Sc5Ir6Zn (space group Immm); r2SCAN meta-GGA; N(EF) with SOC: 0.27 per eV per atom; cohesive energy per atom with spin-orbit coupling (SOC): 5.95 eV atom⁻¹
Zr6InSb2 (space group P-62m); r2SCAN meta-GGA; N(EF) with SOC: 0.32 per eV per atom
Ca2IrPt3Al4 (space group P-4m2); r2SCAN meta-GGA; N(EF) with SOC: 0.35 per eV per atom; cohesive energy per atom with spin-orbit coupling (SOC): 5.08 eV atom⁻¹
LaPtAg2 (space group Cmcm); r2SCAN meta-GGA; N(EF) with SOC: 0.40 per eV per atom
Sc7Te (space group Cmcm); r2SCAN meta-GGA; N(EF) with SOC: 0.97 per eV per atom
Pt2Cu3Zn8 (space group C2/m); r2SCAN meta-GGA; N(EF) with SOC: 0.29 per eV per atom; cohesive energy per atom with spin-orbit coupling (SOC): 2.79 eV atom⁻¹
MgPtAl3 (space group Pnma); r2SCAN meta-GGA; N(EF) with SOC: 0.25 per eV per atom; cohesive energy per atom with spin-orbit coupling (SOC): 4.08 eV atom⁻¹
V2Rh3Ir3 (space group Pmmm); r2SCAN meta-GGA; N(EF) with SOC: 0.47 per eV per atom; cohesive energy per atom with spin-orbit coupling (SOC): 6.01 eV atom⁻¹
CaNi4Ir2 (space group I4/mmm); r2SCAN meta-GGA; N(EF) with SOC: 0.79 per eV per atom; cohesive energy per atom with spin-orbit coupling (SOC): 4.87 eV atom⁻¹
La6BiAs2P3 (space group C2/m); r²SCAN+rVV10; N(EF) with SOC: 0.08 per eV per atom
IrPd3Al4 (space group P4/mmm); r2SCAN meta-GGA; N(EF) with SOC: 0.28 per eV per atom
Ta5Nb4W (space group P4/mmm); r2SCAN meta-GGA; N(EF) with SOC: 1.26 per eV per atom; cohesive energy per atom with spin-orbit coupling (SOC): 7.07 eV atom⁻¹
SnAsSe4 (space group C2/m); r²SCAN+rVV10; N(EF) with SOC: 0.40 per eV per atom
CaSc2Au4Al (space group R-3m); r2SCAN meta-GGA; N(EF) with SOC: 0.33 per eV per atom
Mg2PdSn2 (space group I41/amd); r2SCAN meta-GGA; N(EF) with SOC: 0.19 per eV per atom
ErReB4 (space group Pbam); r2SCAN meta-GGA; N(EF) with SOC: 0.24 per eV per atom
K3Np2HfS6 (space group C2/m); r²SCAN+rVV10; N(EF) with SOC: 0.34 per eV per atom
NaPbTi2O6 (space group C2/c); r2SCAN meta-GGA; N(EF) with SOC: 0.16 per eV per atom
Sr3Au4In2 (space group C2/m); r2SCAN meta-GGA; N(EF) with SOC: 0.55 per eV per atom
Hf4In5Al2 (space group P2/m); r2SCAN meta-GGA; N(EF) with SOC: 0.47 per eV per atom
Sr3IrAu (space group C2/m); r2SCAN meta-GGA; N(EF) with SOC: 0.66 per eV per atom
KBa2Os3O12 (space group R-3m); r2SCAN meta-GGA; N(EF) with SOC: 0.12 per eV per atom
wurtzite HgSe (space group P63mc); r²SCAN+rVV10; N(EF) with SOC: 0.00 per eV per atom
Ba2CuAu3Sb4 (space group P-4m2); r²SCAN+rVV10; N(EF) with SOC: 0.34 per eV per atom
ScHf3Zr4N8 (space group R-3m); r2SCAN meta-GGA; N(EF) with SOC: 0.30 per eV per atom; cohesive energy per atom with spin-orbit coupling (SOC): 7.14 eV atom⁻¹
Pt2ZnIn (space group P4/mmm); r2SCAN meta-GGA; N(EF) with SOC: 0.33 per eV per atom
Sc3CuAu2Zn3 (space group P-62m); r2SCAN meta-GGA; N(EF) with SOC: 0.55 per eV per atom
La3Pt4Ge4 (space group Immm); r2SCAN meta-GGA; N(EF) with SOC: 0.59 per eV per atom
La3IrBiO (space group P21/m); r²SCAN+rVV10; N(EF) with SOC: 0.73 per eV per atom
Cs5Au2HCl (space group Cmcm); r²SCAN+rVV10; N(EF) with SOC: 0.44 per eV per atom
Ba4HfNb9O18 (space group P4/mmm); r2SCAN meta-GGA; N(EF) with SOC: 0.14 per eV per atom
Zr4AuC2Sb (space group P-6m2); r2SCAN meta-GGA; N(EF) with SOC: 0.57 per eV per atom